First-principles data

r2SCAN+rVV10 predicts that a-Ta-Ba-Zr-Ge-O (cation ratio Ta:Ba:Zr:Ge = 62:15:13:10) (remark: a learned potential made the glass) has a density of 6.899 g/cm³, a Young's modulus of 85.842 GPa, a mean coordination of the cations of 6.161, a mean bond length of 2.166 Å and a formation energy of -3.060 eV/atom.
r2SCAN+rVV10 gives a-Al-Nb-La-O (cation ratio Al:Nb:La = 70:24:6) (remark: a learned potential made the glass) a Cahill-Pohl minimum thermal conductivity at 300 K of 1.2 W/(m K), a Cahill-Pohl minimum thermal conductivity at high temperature of 1.4 W/(m K), a longitudinal speed of sound of 6.28 km/s and a transverse speed of sound of 3.36 km/s.